DFT results

Crystal & Symmetry & Theory & m_spin(Mn) [μ_B] & observed \\
\hline
MnGeO3 & Pbca, orthorhombic & LDA & 3.88 & ordered moment 4.27 μB (orthopyroxene (enstatite type), for Mn, 4.2 K, first Mn sublattice, neutron diffraction) \\